* PtCuSi (Pnma): DFT-r2SCAN net magnetization 0.00 μ_B/atom
* NaCl-type NpSe: DFT-PBEsol net magnetization 2.09 μ_B/atom
* PdRhO4 (Fdd2): DFT-r2SCAN net magnetization 0.17 μ_B/atom
* Ge2As2Te5 (Cm): r2SCAN+rVV10 net magnetization 0.00 μ_B/atom
* Rb2Ce2ScS6 (C2/m): r2SCAN+rVV10 net magnetization 0.09 μ_B/atom
* CoGa2 (P4/mmm): DFT-r2SCAN (remark: the magnetic order is undecided) net magnetization 0.02 μ_B/atom
* PbPr2Ge2S8 (Cc): DFT-r2SCAN (remark: 4f moments left out) net magnetization 0.00 μ_B/atom
* TiCoNiAl (F-43m): DFT-r2SCAN net magnetization 0.50 μ_B/atom
* Nd6TcO12 (R-3): DFT-r2SCAN (remark: 4f moments left out; the magnetic order is undecided) net magnetization 0.05 μ_B/atom
* La3PtGe3 (C2/m): DFT-r2SCAN net magnetization 0.12 μ_B/atom
* C12H8Br2FeN4 (Pnnm): r2SCAN+rVV10 net magnetization 0.00 μ_B/atom
* La2TeI2 (R-3m): r2SCAN+rVV10 net magnetization 0.00 μ_B/atom
* Ir2CoAl4 (P4/mmm): r2SCAN+rVV10 net magnetization 0.09 μ_B/atom
* VRhCo4 (F-43m): OFR2 (remark: doubtful) net magnetization 0.94 μ_B/atom
* RbPuO4 (P2_1/c): r2SCAN+U net magnetization 0.00 μ_B/atom
* LaV6Sn6 (P6/mmm): DFT-r2SCAN net magnetization 0.00 μ_B/atom